Simulation summary

According to r2SCAN+rVV10, P42/mnm MgF2(110) on P42/mnm NiF2(110) has a work of separation per unit area of 1.80 J/m2, a smallest cross-interface atomic separation of 1.96 Å and an interface dipole potential of -0.139 eV.